formula, space group, case, method, remark, result
cubic BAs, -, Be_B–Va_As center, r²SCAN, Be_B–v_As(-1) can rearrange into a lower defect; Be_B–v_As can rearrange into a lower defect; v_As(0) can rearrange into a lower defect, pairing energy for Be_B′ + Va_As× ⇌ (Be_B-Va_As)′ (energy released on pairing) 1.09 eV
Ni₂TaGa, Fm3̄m, -, r²SCAN, -, calculated energy band gap 0.00 eV
BaCu₄Ga₄, I4/m, -, r²SCAN, -, σ_abs/V for a small spherical nanoparticle in water at λ = 400–700 nm 13 μm²/μm³; σ_abs/V for a small spherical nanoparticle in water at λ = 700–1350 nm 3.4 μm²/μm³
RbLiWO4, I-4, -, HSE06, -, calculated direct band gap 6.391 eV